DFT results

r²SCAN run on Pd2AuBi2 (Immm) finished: 6p-projected electron count per Bi site in the occupied bands = 3.1, barycentre of the filled part of the Bi 6p band referenced to the Fermi energy = -3.43 eV